Q: What does DFT (PBEsol) give for RuNb7Si8O32 (I-42m)?
A: The total spin moment is 1.00 μB/formula unit.

Task: estimate the r²SCAN+rVV10 result for Bi3SbTe4Se2 (R-3m, no. 166).
Answer: total spin moment 0.00 μB/formula unit

Q: What does DFT (PBEsol) give for Tb2BiO2 (I4/mmm) (remark: another spin order may be lower)?
A: The total spin moment is 11.90 μB/formula unit.

Task: estimate the rev-vdW-DF2 result for ZrPI (R-3m, no. 166).
Answer: total spin moment 0.00 μB/formula unit

Q: What does r2SCAN meta-GGA give for MnIr4Zn2Sn (P4/mmm)?
A: The total spin moment is 0.00 μB/formula unit.

Task: estimate the r²SCAN+D4 result for GaSbO3 (R-3, no. 148).
Answer: total spin moment 0.00 μB/formula unit

Task: estimate the r²SCAN+rVV10 result for Sr3Rh2Sb3 (Cmcm, no. 63).
Answer: total spin moment 0.00 μB/formula unit

Q: What does r2SCAN meta-GGA give for Rb3Mn2FeF9 (P63/mmc, no. 194)?
A: The total spin moment is 0.00 μB/formula unit.

Q: What does DFT (PBE) give for Sc4Mn2Pb5 (Ibam, no. 72) (remark: another spin order may be lower)?
A: The total spin moment is 6.43 μB/formula unit.

Task: estimate the B3LYP result for In4W8O27 (Cmm2, no. 35).
Answer: total spin moment 0.00 μB/formula unit

Task: estimate the r2SCAN meta-GGA result for CrAl4C4 (P63/mmc, no. 194) (remark: the magnetic order is undecided).
Answer: total spin moment 1.73 μB/formula unit

Q: What does r²SCAN+rVV10 give for Zr2MoPd (Fm-3m)?
A: The total spin moment is 0.00 μB/formula unit.

Task: estimate the r²SCANh result for Cs2GeIF5 (P-6, no. 174).
Answer: total spin moment 0.00 μB/formula unit

Q: What does r2SCAN meta-GGA give for Y6CoTe2 (Amm2, no. 38)?
A: The total spin moment is 0.00 μB/formula unit.

Task: estimate the r2SCAN meta-GGA result for LiSr2PdH5 (Pmmm, no. 47).
Answer: total spin moment 0.00 μB/formula unit

Task: estimate the DFT (PBE) result for SmMgPt (P-62m) (remark: 4f moments left out).
Answer: total spin moment 0.00 μB/formula unit

Task: estimate the DFT (PBE) result for MnFeCo2 (P4/mmm).
Answer: total spin moment 8.97 μB/formula unit

Task: estimate the DFT-LDA result for L10 CoNi (P4/mmm).
Answer: total spin moment 2.23 μB/formula unit

Q: What does DFT (PBE) give for Cu2Fe2AsSb (P4mm) (remark: another spin order may be lower)?
A: The total spin moment is 4.53 μB/formula unit.

Q: What does r²SCAN+rVV10 give for KMgAs (P63/mmc, no. 194)?
A: The total spin moment is 0.00 μB/formula unit.

Q: What does DFT (PBE) give for Mn2PtNi5 (Pmmm, no. 47) (remark: another spin order may be lower)?
A: The total spin moment is 9.18 μB/formula unit.

Q: What does r2SCAN meta-GGA give for HfBe (Cmcm, no. 63) (remark: the magnetic order is undecided)?
A: The total spin moment is 0.29 μB/formula unit.

Q: What does r2SCAN meta-GGA give for Rh2GaAl (P4/mmm)?
A: The total spin moment is 0.00 μB/formula unit.

Q: What does r2SCAN meta-GGA give for Gd7Ni2B4C7 (I4/mmm, no. 139)?
A: The total spin moment is 49.64 μB/formula unit.

Task: estimate the r2SCAN meta-GGA result for Y2TiO5 (P21/c, no. 14).
Answer: total spin moment 0.00 μB/formula unit

Task: estimate the r²SCAN+U result for ZnFeBTe4O12 (I212121, no. 24).
Answer: total spin moment 0.00 μB/formula unit

Q: What does revPBE give for NbTi3O8 (C2/m, no. 12) (remark: doubtful: the run may have ended in a false, metastable or unconverged electronic or spin state)?
A: The total spin moment is 0.12 μB/formula unit.

Task: estimate the r2SCAN meta-GGA result for perovskite rubidium manganese fluoride (Pm-3m, no. 221) (remark: not the ground state).
Answer: total spin moment 5.0 μB/formula unit

Task: estimate the DFT (PBE) result for TiV3 (Fm-3m, no. 225).
Answer: total spin moment 0.00 μB/formula unit

Q: What does PW91 give for GaNiO3 (R-3, no. 148) (remark: not the ground state; doubtful: the run may have ended in a false, metastable or unconverged electronic or spin state)?
A: The total spin moment is 0.00 μB/formula unit.

Q: What does r2SCAN meta-GGA give for strontium orthosilicate (Pna21, no. 33)?
A: The total spin moment is 0.00 μB/formula unit.

Task: estimate the r²SCAN+rVV10 result for Ag2CdIn2Sn (R3m, no. 160).
Answer: total spin moment 0.00 μB/formula unit